Simulation summary

Task: estimate the r²SCAN+rVV10 result for orthorhombic Na3Br2Cl (Immm).
Answer: cell volume (12 atoms) 291.6 Å³

Q: What does r²SCAN+rVV10 give for NaBr2Cl (P4/mmm)?
A: The cell volume is 125.6 Å³ and the number of formula units Z is 1.